Simulation summary

r2SCAN+rVV10 run on LaNp3Rb4S8 (R-3m, No. 166) finished: electron effective mass m* = 0.55 m_0
r2SCAN+rVV10 run on KMnRbSSe2 (C2/m, No. 12) finished: electron effective mass m* = 4.00 m_0
HISS run on Cd2OSe (P-4m2, No. 115) finished: electron effective mass m* = 0.14 m_0
r2SCAN+rVV10 run on Fr5O6Pu (C2/m, No. 12) finished: electron effective mass m* = 17.00 m_0
DFT-r2SCAN run on LiHfRhSi (F-43m) (remark: doubtful) finished: electron effective mass m* = 1.03 m_0
MS-B86bl run on Li2ScAlO4 (R-3m) finished: electron effective mass m* = 0.58 m_0
rev-vdW-DF2 run on SnBiO2Br (I4mm) finished: electron effective mass m* = 0.28 m_0
EV93 run on AuBaSbSr (F-43m, No. 216) finished: electron effective mass m* = 0.18 m_0
r2SCAN+D3(BJ) run on MgZn3Se3Te (Amm2) finished: electron effective mass m* = 0.15 m_0
r2SCAN+rVV10 run on C10H13N3O (P-1) finished: electron effective mass m* = 3.10 m_0
DFT-r2SCAN run on LiMnNp2O8 (Cmmm, No. 65) finished: electron effective mass m* = 4.10 m_0
r2SCAN+rVV10 run on Cl6DyRbSn (P312, No. 149) finished: electron effective mass m* = 2.70 m_0
DFT-HSE06 run on AuH6LiRb2 (I4/mmm, No. 139), uniaxial strain ε = +0.5% along [100] (remark: doubtful: two programs disagree under PBEsol) finished: electron effective mass m* = 0.90 m_0
r2SCAN+rVV10 run on Br7Cd3Rb (C2/m, No. 12) finished: electron effective mass m* = 0.34 m_0
r2SCAN+rVV10 run on C5H6N2O4 (P-1) finished: electron effective mass m* = 3.60 m_0
r2SCAN+U run on Mn15O28 (P-1) finished: electron effective mass m* = 2.40 m_0